DFT results

Mn4ZnGeN2 (space group P-6m2)
functional: r2SCAN
ħω_p: 2.18 eV
√⟨v_F²⟩: 2.27 ×10⁵ m/s
ρλ: 27.6 ×10⁻¹⁶ Ω m²
minimum unscreened plasma frequency: 1.66 eV
highest plasma frequency ωp in any direction: 2.40 eV
ρ × λ (best axis): 23.2 ×10⁻¹⁶ Ω m²

BaFeIrAs2 (space group I-4m2)
functional: r2SCAN
ħω_p: 1.98 eV
√⟨v_F²⟩: 2.28 ×10⁵ m/s
ρλ: 31.7 ×10⁻¹⁶ Ω m²
minimum unscreened plasma frequency: 1.98 eV
highest plasma frequency ωp in any direction: 1.99 eV
ρ × λ (best axis): 31.3 ×10⁻¹⁶ Ω m²

SrCa3Pd (space group Pmn21)
functional: r2SCAN+rVV10
ħω_p: 2.08 eV
√⟨v_F²⟩: 3.17 ×10⁵ m/s
ρλ: 38.7 ×10⁻¹⁶ Ω m²
minimum unscreened plasma frequency: 1.88 eV
highest plasma frequency ωp in any direction: 2.24 eV
ρ × λ (best axis): 34.9 ×10⁻¹⁶ Ω m²

Pt2InS3 (space group P-3m1)
functional: r2SCAN
ħω_p: 2.51 eV
√⟨v_F²⟩: 4.21 ×10⁵ m/s
ρλ: 37.0 ×10⁻¹⁶ Ω m²
minimum unscreened plasma frequency: 2.31 eV
highest plasma frequency ωp in any direction: 2.60 eV
ρ × λ (best axis): 34.7 ×10⁻¹⁶ Ω m²